DFT results

dysprosium aluminate perovskite, (100) surface, terminated by 2 O over Dy, from the bulk band edges by r²SCAN (remark: 4f levels left out) → surface electron affinity χ 0.72 eV
Cs2H4Pd (P4_2/mnm), (101) surface, terminated by Cs over 2 H, from the bulk band edges by r2SCAN+rVV10 → surface electron affinity χ 0.93 eV
C12H8Cl2N4Ni (P2_1/c), (001) surface, terminated by N over C, from the bulk band edges by HSE06 → surface electron affinity χ 4.46 eV
cesium tellurate (Pnma), (001) surface, terminated by O over CsTeO, from the bulk band edges by HSE06 → surface electron affinity χ 3.16 eV